| Formula | Symmetry | Theory | Result |
|---|---|---|---|
| Na2 Pt3 Se4 | Fmmm | PBEsol | density of states within about 0.2 eV of the Fermi energy 0.074 states/eV per atom |
| Ge2 Ru1 | C2/m | r2SCAN | V/N 15.6 Å3/atom |
| Bi1 K4 La3 S8 | R$\bar{3}$m | r²SCAN+rVV10 | m$_n$* parallel to the (001) plane 0.88 mₑ; electron effective mass along c 0.79 mₑ |
| hexagonal Sc$_3$In | - | r2SCAN | compression modulus 68 GPa |